| Crystal | Symmetry | Method | Result |
|---|---|---|---|
| LaY2As3 | P-3m1 | r²SCAN+rVV10 | unit-cell volume (Z = 1) 156.4 Å³ |
| Pt8 Rh2 Zr1 | No. 12 | r2SCAN | cell volume V 339.7 Å³; number of formula units Z 2 |